DFT results

Cr3Re in P4/mmm
functional: PET-OMat-S (machine-learned potential)
cell volume V: 50.27 Å³
number of atoms in the cell: 4
volume per atom: 12.57 Å³

SnBi2PbO6 in R3
functional: MACE-MPA-0+D3(BJ) (machine-learned potential)
cell volume (hexagonal axes): 961.5 Å³
number of formula units Z: 6

triclinic Se4Tc2V in P1
functional: r2SCAN
unit cell volume: 295.0 Å³
number of atoms in the cell: 14
volume per atom: 21.07 Å³

AgI in Cmcm
functional: PET-MAD-S 1.6 (machine-learned potential)
unit cell volume (Z = 4): 227.8 Å³
volume per atom: 28.47 Å³

orthorhombic Mn2NiO6Ra in Cmcm
functional: r2SCAN
volume of the unit cell: 552.8 Å³
number of atoms in the cell: 40
volume per atom: 13.82 Å³

triclinic GaGeInO7Si in P1
functional: r2SCAN
conventional cell volume (Z = 1): 125.9 Å³

monoclinic C2N3Nb2W3 in Pm
functional: AM05
conventional cell volume: 103.9 Å³
number of atoms in the cell: 10

hexagonal Ag5Zn in P-6m2
functional: mBEEF
unit cell volume (Z = 1): 101.9 Å³